Calculated properties

r²SCAN+rVV10 gives Rb₂Cu₂ThSe₄ (C2/m) an E above hull of 0.0 meV per atom, an E_coh of 4.32 eV atom⁻¹, a crystallographic density Dx of 5.87 g/cm3 and a formation energy per atom including spin-orbit coupling of -1.306 eV atom⁻¹.
r2SCAN gives SrPt₃Al₂ (P6/mmm) a bulk modulus K of 140 GPa.